First-principles data

According to r2SCAN meta-GGA, Au₃Ca₄Ga (No. 25) has an average Bader volume of Ca of 15.1 Å^3, an average Bader volume of Au of 36.5 Å^3 and an average Bader volume of Ga of 33.0 Å^3.
At the r2SCAN meta-GGA level, LaGeF7 (P21/c) shows an average Bader volume of La of 17.8 Å^3, an average Bader volume of Ge of 5.4 Å^3 and an average Bader volume of F of 14.9 Å^3.
According to r2SCAN+rVV10, PaRb₃S₆Y₂ (No. 12) has an average Bader volume of Rb of 27.0 Å^3, an average Bader volume of Y of 15.1 Å^3, an average Bader volume of Pa of 21.0 Å^3 and an average Bader volume of S of 32.1 Å^3.
At the r2SCAN meta-GGA level, GaTiV₄ (No. 65) shows an average Bader volume of Ti of 12.0 Å^3, an average Bader volume of V of 14.0 Å^3 and an average Bader volume of Ga of 19.1 Å^3.
According to r2SCAN meta-GGA, Zr6Bi2Te (Amm2) has an average Bader volume of Zr of 19.5 Å^3, an average Bader volume of Bi of 32.6 Å^3 and an average Bader volume of Te of 29.3 Å^3.
At the r2SCAN meta-GGA level, GaMo4Se4S4 (F-43m) shows an average Bader volume of Ga of 14.2 Å^3, an average Bader volume of Mo of 13.4 Å^3, an average Bader volume of Se of 25.0 Å^3 and an average Bader volume of S of 22.7 Å^3.
At the r2SCAN+rVV10 level, CH5ClNO3PZn (P21/c) shows an average Bader volume of Cl of 32.5 Å^3.
According to r2SCAN+rVV10, Cu₂PuRa₂S₅ (No. 12) has an average Bader volume of Ra of 29.0 Å^3, an average Bader volume of Cu of 13.4 Å^3, an average Bader volume of Pu of 18.8 Å^3 and an average Bader volume of S of 27.0 Å^3.
At the r2SCAN+U level, Cu2Ge3O8 (C2/m) shows an average Bader volume of Cu of 10.0 Å^3, an average Bader volume of Ge of 6.1 Å^3 and an average Bader volume of O of 11.9 Å^3.
According to r2SCAN+rVV10, CaCu (No. 194) has an average Bader volume of Ca of 25.4 Å^3 and an average Bader volume of Cu of 27.0 Å^3.
At the r2SCAN meta-GGA level, Na₃S₈Sc₃Zr (No. 166) shows an average Bader volume of Na of 9.2 Å^3, an average Bader volume of Sc of 10.1 Å^3, an average Bader volume of Zr of 12.3 Å^3 and an average Bader volume of S of 31.3 Å^3.
According to r2SCAN meta-GGA, CaLa5Pt6 (Immm) has an average Bader volume of Ca of 13.8 Å^3, an average Bader volume of La of 20.5 Å^3 and an average Bader volume of Pt of 28.5 Å^3.
At the r2SCAN meta-GGA level, Ge₂PSe₃Y₆ (No. 12) shows an average Bader volume of Y of 15.9 Å^3, an average Bader volume of Ge of 34.1 Å^3, an average Bader volume of P of 31.7 Å^3 and an average Bader volume of Se of 33.1 Å^3.
According to r2SCAN meta-GGA, Fe₆Ga₆Ti (No. 71) has an average Bader volume of Ti of 11.5 Å^3, an average Bader volume of Fe of 12.3 Å^3 and an average Bader volume of Ga of 15.5 Å^3.
According to r2SCAN+U, CrCs₂F₆In (No. 225) has an average Bader volume of Cs of 33.8 Å^3, an average Bader volume of In of 24.5 Å^3, an average Bader volume of Cr of 7.5 Å^3 and an average Bader volume of F of 15.0 Å^3.
At the r2SCAN+U level, CrF₆Pd (No. 2) shows an average Bader volume of Pd of 12.2 Å^3, an average Bader volume of Cr of 7.3 Å^3 and an average Bader volume of F of 12.7 Å^3.
At the r2SCAN meta-GGA level, PbPdSm (No. 189) shows an average Bader volume of Sm of 19.5 Å^3, an average Bader volume of Pd of 23.7 Å^3 and an average Bader volume of Pb of 27.0 Å^3.
According to r2SCAN+rVV10, AgI₅Tl₃ (No. 190) has an average Bader volume of Tl of 30.5 Å^3, an average Bader volume of Ag of 20.1 Å^3 and an average Bader volume of I of 40.1 Å^3.
At the r2SCAN meta-GGA level, Ni₂Sc₃Zn (No. 123) shows an average Bader volume of Sc of 11.3 Å^3, an average Bader volume of Ni of 21.3 Å^3 and an average Bader volume of Zn of 22.8 Å^3.
According to r2SCAN meta-GGA, Ba₂La₂O₅ (No. 62) has an average Bader volume of Ba of 26.0 Å^3, an average Bader volume of La of 21.2 Å^3 and an average Bader volume of O of 18.4 Å^3.
According to r2SCAN meta-GGA, B₂GdK₃O₆ (No. 58) has an average Bader volume of K of 19.5 Å^3, an average Bader volume of Gd of 14.4 Å^3, an average Bader volume of B of 1.8 Å^3 and an average Bader volume of O of 17.2 Å^3.
At the r2SCAN+rVV10 level, K2NiVS4 (Fddd) shows an average Bader volume of K of 21.3 Å^3, an average Bader volume of Ni of 12.8 Å^3, an average Bader volume of V of 9.7 Å^3 and an average Bader volume of S of 31.1 Å^3.
According to r2SCAN meta-GGA, Cu₃Pt₇ (No. 12) has an average Bader volume of Pt of 16.1 Å^3 and an average Bader volume of Cu of 10.1 Å^3.
At the r2SCAN+rVV10 level, chalcopyrite AgGaTe₂ shows an average Bader volume of Ag of 25.0 Å^3, an average Bader volume of Ga of 18.1 Å^3 and an average Bader volume of Te of 38.7 Å^3.
At the r2SCAN meta-GGA level, Al₂Cu₂HfNi₂Zr (No. 115) shows an average Bader volume of Hf of 13.2 Å^3, an average Bader volume of Zr of 13.3 Å^3, an average Bader volume of Ni of 17.6 Å^3, an average Bader volume of Cu of 16.2 Å^3 and an average Bader volume of Al of 10.1 Å^3.
At the r2SCAN meta-GGA level, Au₂F₈La (No. 97) shows an average Bader volume of La of 17.9 Å^3, an average Bader volume of Au of 18.4 Å^3 and an average Bader volume of F of 14.9 Å^3.
At the r2SCAN meta-GGA level, IrRhSnZr (No. 119) shows an average Bader volume of Zr of 12.4 Å^3, an average Bader volume of Rh of 17.9 Å^3, an average Bader volume of Ir of 21.2 Å^3 and an average Bader volume of Sn of 16.6 Å^3.
According to r2SCAN meta-GGA, MnNbSe₄V (No. 8) has an average Bader volume of Mn of 11.9 Å^3, an average Bader volume of Nb of 14.1 Å^3, an average Bader volume of V of 11.0 Å^3 and an average Bader volume of Se of 26.5 Å^3.
According to r2SCAN meta-GGA, B31 MnP has an average Bader volume of Mn of 9.5 Å^3 and an average Bader volume of P of 15.1 Å^3.
At the r2SCAN+rVV10 level, BaBr₈Ca₃ (No. 166) shows an average Bader volume of Ba of 27.6 Å^3, an average Bader volume of Ca of 14.1 Å^3 and an average Bader volume of Br of 41.7 Å^3.
At the r2SCAN meta-GGA level, α-MnAs (P63/mmc) shows an average Bader volume of Mn of 11.6 Å^3 and an average Bader volume of As of 23.1 Å^3.
At the r2SCAN meta-GGA level, BaMn2O4(O2)2 (Fddd) shows an average Bader volume of Ba of 25.2 Å^3, an average Bader volume of Mn of 6.7 Å^3 and an average Bader volume of O of 13.6 Å^3.